Computed values

r2SCAN gives tetragonal intermetallic Mn11Pd21 (space group No. 123) a d ln M/d ln V of 0.29 and an inverse volume compressibility of 151 GPa.
r2SCAN predicts that rhombohedral CsYCl2Br2 (space group No. 160) has an a-axis lattice constant of 5.124 Å, a lattice constant c of 27.29 Å, a ρ of 3.632 g/cm^3 and a mean NN distance of 2.908 Å.
r2SCAN+rVV10, against HSE06's band edges predicts that the Ni_i defect in tetradymite-type Bi2Te2Se (space group No. 166) has a donor transition level below the conduction band minimum of 0.28 eV and an energy separation between the deepest defect level and the nearest band edge of 0.28 eV.
HSE06 gives tetragonal intermetallic Pd3Ag2 (space group No. 123) (-1% (001) biaxial strain) a density of electronic states g(E) within roughly 0.2 eV on either side of the Fermi level of 0.427 states/eV per atom, an E_strain of 1.376 meV per atom and an average in-plane stress (tensile positive) of -1.613 GPa.
r2SCAN+U gives orthorhombic strontium manganese oxide (SrMn2O4) (space group No. 59) a cell volume per atom of 13.3 A^3/atom.
r2SCAN gives orthorhombic rubidium hydroxide (RbOH) (space group No. 36) an ε∞ of 2.47, an ε0 − ε∞ of 6.08, a refractive index of 1.57, a birefringence Δn of 0.006, a reflectivity below the band gap of 0.050 and an electronic contribution to the polarizability of 3.71 Å³ per formula unit.
r2SCAN predicts that BaCaPt2Sn4 (space group Amm2) has an occupation n_5p per Sn atom of 2.9 and a tin 5p band centre (filled states only, Fermi level at zero) of -3.05 eV.
r2SCAN+rVV10 gives orthorhombic CdAlAsSe (space group No. 25) a cell volume per atom of 25.3 A^3/atom.
r2SCAN+U+rVV10 gives triclinic silver cobalt fluoride (AgCoF6) (space group No. 2) a me* at 21° from a of 2.8 m_0 and an effective electron mass at 21° to the [10−1] direction of 4.5 m_0.
r2SCAN predicts that ThCr2Si2-type BaRh2As2 has an average linear thermal expansivity at room temperature of 13.6 ppm/K, a mean linear CTE at room temperature (full QHA) of 15.3 ppm/K, a Grüneisen parameter γ at room temperature of 1.69, a thermal pressure coefficient γV at room temperature of 3.2 MPa/K and a zero-point volume expansion of 0.38 % of volume.
r2SCAN+rVV10 predicts that monoclinic lithium indium aluminum bromide (LiInAlBr5) (space group No. 15) has a Vzz at the Li nucleus of -0.21 ×10²¹ V/m², an EFG asymmetry parameter η at the Li site of 0.08, a magnitude of e²qQ/h at the Li site of 0.207 MHz, a maximum lithium nuclear quadrupole resonance (NQR) frequency of 0.104 MHz, a Vzz at the In nucleus of -8.58 ×10²¹ V/m² and an EFG asymmetry parameter η at the In site of 0.36.
r2SCAN gives a chemically disordered alloy of (LaxGd1−x)2O3 (x = 0.875) (space group No. 164) an E_form of -3.68 eV/atom.
PBEsol gives hexagonal Mn6Si2B (space group No. 189) a cell volume per atom of 10.3 A^3/atom.
r2SCAN+SOC gives rhombohedral Zr3Mo2C2N3 (space group No. 160) (5 GPa) a density of electronic states g(E) within roughly 0.2 eV on either side of the Fermi level of 0.410 states/eV per atom.
r2SCAN with HSE06 band edges gives the V_Ba defect in tetragonal barium hafnium oxide (Ba3Hf2O7) (space group No. 139) (on the 4e position, fractional coordinates 0, 0, 0.19) a zero-phonon line for electron capture in charge state -1 of 4.14 eV, a reorganization energy for electron capture by the q = -1 defect of 1.25 eV, an average phonon energy for electron capture in charge state -1 of 46 meV, a lower bound on the Huang–Rhys factor S for electron capture in charge state -1 of 27.5, a classical barrier height Eb for radiationless electron capture at defect charge -1 of 1.66 eV and a PL band maximum ħω_max for radiative capture of a CBM electron in charge state -1 of 2.89 eV.
r2SCAN predicts that tetragonal Be2SnGeP4 (space group No. 82) has a cv at 298 K of 0.480 kJ/(kg K).
r2SCAN+U predicts that orthorhombic magnesium chromium vanadium oxide (Mg14CrVO16) (space group No. 47) has a hole effective mass along the c axis of 0.95 m_0 and a hole effective mass along the a axis of 2.6 m_0.
r2SCAN gives NpFeCoP2 (space group I-4m2) an electronic density of states at the Fermi level N(EF) of 0.33 per eV per atom.
r2SCAN gives orthorhombic hafnium cobalt silicide (HfCoSi) (space group No. 62) an elastic stiffness C44 of 135 GPa, an elastic stiffness C55 of 118 GPa and an elastic stiffness C66 of 126 GPa.
r2SCAN+rVV10 shifted to the HSE06 gap predicts that Rb4LaNp3S8 (space group R-3m) has a theoretical excess of the optical onset over the energy gap of 0.08 eV, a photon energy hν at the 10 per micron onset of direct absorption of 2.18 eV, a direct contribution to the absorption coefficient at 589 nm of 9.2 per μm and a maximum theoretical PV efficiency for a 0.5-micrometer-thick absorber (direct absorption only) of 28.1 %.
r2SCAN predicts that the (20-1) surface of Ga3AlO6 (space group Cm) has a surface energy γ of 1.19 J/m^2.
PBEsol+DMFT predicts that monoclinic zirconium niobium selenide (ZrNbSe4) (space group No. 10) (under uniaxial strain of -3% in the [001] direction) has a max. long-lived d moment (PM state) of 0.202 μB, a largest instantaneous d-electron local moment of 1.706 μB and a quasiparticle mass renormalization of 1.104.
HSEsol gives rock-salt zirconium nitride a density of electronic states g(E) within roughly 0.2 eV on either side of the Fermi level of 0.287 states/eV per atom and an average electron speed at the Fermi level of 11.78 10⁵ m/s.
HSE06 gives cubic perovskite RbPaO3 a theoretical band gap of 4.99 eV.